{"compound": "YZr5C2N", "space_group": "P3m1", "method": "rev-vdW-DF2", "density [g/cm³]": 6.20, "energy above competing phases [meV/atom]": 67, "states at Fermi level [per eV per atom]": 0.53}
{"compound": "tetragonal WMoAgAl5", "space_group": "P4/mmm", "method": "r²SCAN", "lowest optical phonon at the zone centre (negative if imaginary) [cm⁻¹]": 66.52}